Simulation summary

formula	space group	method	computed absorption onset relative to the band gap [eV]	direct absorption onset at α = 10 μm⁻¹ [eV]	α at 589 nm (direct transitions only) [per μm]	ideal solar cell efficiency for a 0.5 μm thick absorber with direct absorption only [%]
La$_{2}$PuO$_{6}$	Immm	r2SCAN shifted to the HSE06 gap	0.17	2.53	2.1	20.9
CeRhSe3	Pnma	r2SCAN shifted to the HSE06 gap	0.18	1.28	46	22.0
Ba$_{3}$AlP$_{3}$	P2$_{1}$/c	r2SCAN+rVV10 shifted to the HSE06 gap	0.09	2.14	8.1	21.1
K2Ca2BiSb	P4mm	r2SCAN shifted to the HSE06 gap+SOC	0.17	2.25	6.6	26.6